First-principles data

Compound & Symmetry & System & Functional & Remark & Result \\
\hline
Al1 Ba2 O5 Sc1 & Cm & - & DFT (r2SCAN) & - & dNN(Al–O) 1.75 Å; dNN(Sc–O) 1.90 Å; dNN(Ba–O) 2.62 Å \\
Cu2 P7 & C2/m & holes & r2SCAN+SOC & The undoped crystal's own electrons and holes change the coefficient by 10 μV/K or more up to 10¹⁸ per cm³ at 900 K, and the second set's often at heavier doping and lower temperature too. Those values hang on the gap, and on giving electrons and holes the same relaxation time. r2SCAN usually makes a gap too narrow & peak relaxation-time-normalized power factor at 300 K 3.8 ×10¹⁰ W/(m K² s) \\
TaVIr6Al4 & I4/mmm & -1.2% uniaxial strain along [001] & DFT-PBEsol & - & lowest ω_opt(Γ) (< 0 if imaginary) 89.70 cm-1 \\
Ho1 P3 Zn3 & P6₃/mmc & - & DFT (r2SCAN) & - & mh (∥ ab) 0.36 m_0; effective mass of holes in the c direction 0.76 m_0 \\
Cu4 Hg1 & I4/m & uniaxial strain ∥ [110]: -2% & DFT-PBEsol & without LO-TO splitting & ω_max(Γ) 207 cm-1 \\
Ti2SeS3 & Pm & - & r2SCAN+rVV10 & - & modulus of rigidity 27.5 GPa; Young's modulus E 67.0 GPa; ν 0.22; crystallographic density Dx 3.74 g/cm³; modulus of hydrostatic compression 32.0 GPa; universal anisotropy index (5G_V/GR + KV/KR − 6) 3.4 \\
Fe1 S2 Sc6 & P-62m & - & DFT (r2SCAN) & - & free-carrier plasma energy without interband screening 1.93 eV; minimum unscreened plasma energy over polarizations 1.34 eV; energy of the lowest plasmon mode 3.57 eV; transparency window width above the plasmon energy 0.00 eV; solar absorptivity of the opaque material 48 %; daylight transmittance of a 10 nm film 31 % \\
Au1 Ba2 Ga1 & R3m & - & r2SCAN+rVV10 & - & maximum ρλ over the transport axes 58.4 ×10⁻¹⁶ Ω m²; current spin polarization 0.0 % \\
Ag3 Al2 Ca1 & P6/mmm & - & DFT (r2SCAN) & - & Ca 3d partial density of states at the Fermi level per eV per Ca atom 0.50; Ag 4d partial density of states at the Fermi level per eV per Ag atom 0.047; Al 3p partial density of states at the Fermi level per eV per Al atom 0.42 \\
S3 Sr2 Zn1 & Pnma & - & DFT (r2SCAN) & - & mean Bader charge on strontium atoms 1.55 e; mean Bader charge on zinc atoms 0.88 e; mean Bader charge on sulfur atoms -1.32 e \\
Au9 Cu1 In2 & P4/mmm & - & DFT (r2SCAN) & - & electronic DOS at the Fermi energy 0.29 per eV per atom \\
trigonal CaI₂ (0001) with a cubic Ir (111) overlayer & - & - & r2SCAN+rVV10 with HSE06 band edges & this method failed a lab check: a barrier's change between two metals on one substrate & n-type barrier height 2.14 eV; p-type barrier height 2.13 eV \\
Co3 Ir1 & P6₃/mmc & - & DFT (r2SCAN) & - & stiffness coefficient c11 369 GPa; stiffness coefficient c12 227 GPa; stiffness coefficient c13 148 GPa; stiffness coefficient c33 437 GPa; stiffness coefficient c44 81.1 GPa \\
NbSi2C3 & I-4m2 & - & DFT-PBEsol & - & bulk modulus K 206 GPa \\
BaFeF4 & Cmc21 & - & DFT-PBEsol & - & static dielectric constant κ 12.4 \\
Cu2OI & I-42d & - & DFT (r2SCAN) & - & calculated E_gap with SO coupling 0.00 eV \\
Al1 As2 In5 P4 & P3m1 & - & r2SCAN+SOC & - & volume 25.7 Å^3/atom \\
Fe1 Ir1 Ni1 Zn1 & I-4m2 & - & DFT (r2SCAN) & - & bulk modulus K 208 GPa \\
Li2 Mn1 Nb2 O5 & R3m & - & r2SCAN+U & - & modulus of rigidity 75 GPa; Young's modulus E 193 GPa \\
Al2 Ce1 La1 O6 & R32 & - & r2SCAN+U shifted to the HSE06 gap & - & ordinary refractive index at 589 nm 2.02; index of refraction along c at a wavelength of 589 nm 2.01 \\
Cu3 Hf2 Zr3 & Immm & - & DFT (r2SCAN) & - & intraband plasma frequency 3.01 eV; root mean square (RMS) electron velocity on the Fermi surface 2.93 ×10⁵ m/s; ρλ 17.4 ×10⁻¹⁶ Ω m²; minimum unscreened plasma frequency 2.41 eV; maximum Drude plasma frequency 3.40 eV; resistivity scaling figure of merit ρλ for the best axis 14.4 ×10⁻¹⁶ Ω m² \\
vacancy-ordered double perovskite Cs₂ZrBr₆ & - & - & DFT-PBEsol & - & lowest ω_opt(Γ) (< 0 if imaginary) 28.52 cm-1; mean clamped-ion dielectric constant 3.642; static refractive index n(0) averaged over directions 1.908; extraordinary minus ordinary refractive index 0.000 \\
melt-quenched amorphous (In₂O₃)₀.₂₅₉(HfO₂)₀.₃₅(Ga₂O₃)₀.₁₄(ZnO)₀.₂₅₂ & - & - & r2SCAN+rVV10 & a learned potential made the glass & electronic contribution to the dielectric constant 4.15; relative permittivity εr (static) 17.1 \\
Br4 Cl2 Nb1 Rb2 & I4/mmm & - & hybrid DFT (HSE06) & - & calculated E_gap 1.62 eV \\